Task: estimate the r²SCAN result for Gd2Pd3PtSn2 in P3m1.
Answer: E_hull 5 meV atom⁻¹, atomization energy per atom 4.99 eV atom⁻¹, density of states at the Fermi energy 0.47 per eV per atom, bare Sommerfeld coefficient 8.88 mJ/(mol K²), theoretical density 10.81 g/cc and energy of formation including the spin-orbit interaction -0.909 eV atom⁻¹

Task: estimate the r²SCAN result for AlGaNiRu in F-43m.
Answer: E_hull 56 meV atom⁻¹, atomization energy per atom 4.88 eV atom⁻¹, density of states at the Fermi energy 0.42 per eV per atom, bare Sommerfeld coefficient 3.92 mJ/(mol K²) and theoretical density 8.44 g/cc